First-principles data

With DFT (PBEsol), we obtain for SnGe3Se3Te (Cm) a volume of the conventional unit cell of 385.0 Å³ and a number of formula units Z of 2.
Calculations on Th3N2Te2F2 (P-3m1) with r2SCAN meta-GGA yield a unit cell volume (Z = 1) of 205.1 Å³ and a volume per atom of 22.79 Å³.
With r²SCAN+D3(BJ), we obtain for Ca2Pd2Ag (C2/m) a unit cell volume (Z = 2) of 212.9 Å³.
Calculations on RuPt (P4/mmm) with PBEsol+SOC yield a unit cell volume of 28.27 Å³, a number of atoms in the cell of 2 and a volume per atom of 14.14 Å³.
Calculations on Cs3BaCd2Cl9 (P-3m1) with r²SCAN+rVV10 yield a unit cell volume (Z = 1) of 484.1 Å³.
With r2SCAN meta-GGA, we obtain for SrZr2F11 (Ibam) a unit cell volume of 913.9 Å³ and a number of formula units Z of 4.
With MACE-MPA-0 (machine-learned potential), we obtain for BaSrTi2O6 (P4/mmm) a volume of the conventional unit cell of 126.9 Å³, a number of atoms in the cell of 10 and a volume per atom of 12.69 Å³.
Calculations on NiGe2 (Cmce) with revTPSS yield a volume of the conventional unit cell (24 atoms) of 349.4 Å³ and a volume per atom of 14.56 Å³.
Calculations on ordered MgZr0.5Ti0.5S3 (R3) with DFT (PBE) yield a conventional cell volume (hexagonal axes) of 611.1 Å³ and a number of atoms in the cell of 30.
Calculations on Mg5In2 (C2/m) with PET-MAD-S 1.6 (machine-learned potential) (remark: doubtful) yield a volume of the unit cell of 641.1 Å³ and a number of atoms in the cell of 28.
With PET-OMAD-S (machine-learned potential), we obtain for Ta7Li6 (R-3m) a unit-cell volume (hexagonal axes) of 602.2 Å³ and a number of formula units Z of 3.
Calculations on TaCoSi (F-43m) with DFT (PBEsol) yield a volume of the conventional unit cell (12 atoms) of 172.9 Å³.
With MACE-MPA-0 (machine-learned potential), we obtain for Ba4SiP (P4/mmm) a unit cell volume of 237.4 Å³ and a number of formula units Z of 1.
Calculations on Al4PAs2Sb (I-42m) with r2SCAN meta-GGA yield a unit cell volume of 380.1 Å³, a number of formula units Z of 2 and a volume per atom of 23.76 Å³.
With r²SCAN+U, we obtain for YMnW2O8 (Pc) a volume of the conventional unit cell of 291.1 Å³ and a number of atoms in the cell of 24.
With DFT (PBEsol), we obtain for VPd6Au2 (C2/m) a volume of the conventional unit cell (18 atoms) of 267.1 Å³.
Calculations on anatase HfO2 (I41/amd) with SevenNet-0 (machine-learned potential) yield a unit cell volume of 170.8 Å³ and a number of formula units Z of 4.
Calculations on V3Ru (Immm) with DFT-LDA yield a cell volume V (Z = 2) of 101.0 Å³ and a volume per atom of 12.63 Å³.
Calculations on ZrN (P63/mmc) with DFT (PBEsol) yield a cell volume V of 94.32 Å³ and a number of formula units Z of 4.
Calculations on ScAlN2 (C2/m) with mBEEF yield a volume of the unit cell of 159.0 Å³ and a number of formula units Z of 4.
With HSE06 hybrid DFT, we obtain for Cu3TaTeS3 (R3m) a unit-cell volume (hexagonal axes) of 550.8 Å³ and a number of atoms in the cell of 24.
Calculations on beta-Y2Si2O7 with DFT (PBEsol) yield a conventional cell volume of 284.9 Å³, a number of atoms in the cell of 22 and a volume per atom of 12.95 Å³.
Calculations on V2CSb (P63/mmc) with mBEEF yield a unit cell volume of 105.6 Å³ and a number of formula units Z of 2.
With r²SCAN+rVV10, we obtain for Bi2Se3 (C2/m) a conventional cell volume (20 atoms) of 575.6 Å³.